Gd5Te7 (P-1) | r²SCAN | unit cell volume (Z = 1) 420.7 Å³
K6AlMoO4F7 (P3m1) | r²SCAN | unit cell volume 329.8 Å³ | number of formula units Z 1
CsLaCo2Br8 (R-3) | r²SCAN+U+rVV10 | cell volume V (hexagonal axes, 36 atoms) 1194 Å³
Li2PbGeTeS2Se (Cm) | MACE-MPA-0 (machine-learned potential) | conventional cell volume 390.7 Å³ | number of atoms in the cell 16
AuCu2Zn (I4/mmm) | PET-MAD-S 1.6 (machine-learned potential) | unit cell volume 108.6 Å³ | number of atoms in the cell 8
Laves phase CsBi2 (Fd-3m) | BLYP | unit cell volume (Z = 8) 1044 Å³
YRu (Pm-3m) | r²SCAN | unit cell volume (Z = 1) 39.00 Å³
Cd2ZnHg3S5Te (P1) | HSE | cell volume (12 atoms) 314.0 Å³